Computed values

r²SCAN run on Nb4MoSb4 (space group I4/m) finished: unit cell volume = 382.5 Å³, number of formula units Z = 2
r²SCAN run on BaNi2Fe2N4 (space group Pm) finished: cell volume = 992.2 Å³, number of formula units Z = 8
SCAN run on Tl2Mg12Cd4InAlSe18 (space group Pm) finished: cell volume = 1028 Å³, number of formula units Z = 1
SevenNet-l3i5 (machine-learned potential) run on CuIn3As2S2 (space group P-4m2) finished: conventional cell volume = 203.9 Å³, number of atoms in the cell = 8
PET-OMat-S (machine-learned potential) run on PbSb2O6-type MnSb2O6 finished: conventional cell volume (9 atoms) = 114.7 Å³
PET-OMAD-S (machine-learned potential) run on PdPt2Te6 (space group R-3) finished: unit cell volume (hexagonal axes, Z = 3) = 648.6 Å³, volume per atom = 24.02 Å³
HSE06 run on Ba2V3O9 (space group P2_1) finished: volume of the unit cell (28 atoms) = 422.6 Å³
r²SCAN+SOC run on InGa3N2As2 (space group R3m) finished: unit cell volume (hexagonal axes) = 428.6 Å³, number of formula units Z = 3, volume per atom = 17.86 Å³
SevenNet-l3i5+D3(BJ) (machine-learned potential) run on C10H10O4S2 (space group P-1) (remark: doubtful: it relaxed to a cell whose proportions differ from the given one's by over 8%) finished: unit-cell volume (26 atoms) = 255.1 Å³
r²SCAN+rVV10 run on NiGaSbS4 (space group P-42m) finished: cell volume = 164.7 Å³, number of atoms in the cell = 7
PET-OMat-S (machine-learned potential) run on As3Al2N3P2 (space group Cm) finished: unit cell volume = 348.7 Å³, number of atoms in the cell = 20
PBEsol run on Ti6ZnSb (space group P-6m2) finished: unit cell volume = 131.6 Å³, number of atoms in the cell = 8
PET-OMat-S (machine-learned potential) run on Zn5S2Se2Te (space group I-4m2) finished: unit cell volume (20 atoms) = 466.0 Å³
BEEF-vdW run on Na3LiSc2O4F2 (space group P3m1) finished: unit cell volume (12 atoms) = 140.6 Å³
r²SCAN run on Cd2Cr3IrS8 (space group C2/m) finished: unit-cell volume (Z = 2) = 538.4 Å³
PBE run on In2S3 (space group R-3c) finished: volume of the unit cell (hexagonal axes) = 684.0 Å³, number of formula units Z = 6, volume per atom = 22.80 Å³